Simulation summary

Crystal, Space group, Functional, Result
312 MAX phase Ti3C2Sn, -, LDA, volume of the unit cell (Z = 2) 152.2 Å³; volume per atom 12.68 Å³
CoNb2Si2, "C2/m, monoclinic", PET-OMat-S (machine-learned potential), unit-cell volume (Z = 4) 287.6 Å³